formula	symmetry	case	method	remark	magnetic moment [Bohr magnetons per atom]
U2NiAgSn2	P-6m2	-	AM05	-	0.83
CsCu3O2	P-3m1	-	HSE06	-	0.00
Pt4SiAs5Se2	P21	-	r²SCAN	-	0.00
AuMn2Zn	I-4m2	-	r2SCAN+rVV10	not the ground state	2.02
TiMoCo2Ge2	I-42d	-	r2SCAN+rVV10	-	0.00
CaAgMoCl6	P-31c	-	r2SCAN+U+rVV10	-	0.33
Hf2Ni2Sn	P42/mnm	-	r²SCAN	-	0.00
Fe2Al(001) surface	I41/amd	22.3 Å film	GAM	-	1.62
Mn2Co2Ir2GaAl	P-4m2	-	r²SCAN	-	0.00
Rb2NiSnF6	Fm-3m	-	r2SCAN+U	-	0.00
Sc3Zn3N	Fd-3m	-	r²SCAN	-	0.00
Au2TeSe2	C2/m	-	r2SCAN+rVV10	-	0.00
MoTeS4	P2/m	-	vdW-DF-cx	-	0.24
Mn2Ir2Co2GaSi	P-4m2	+1.5% biaxial strain in the (001) plane	HISS	-	1.30
olivine FePO4	Pnma	-	r2SCAN+U	-	0.00
Ag2MnF8	C2/m	-	r2SCAN+U	-	0.00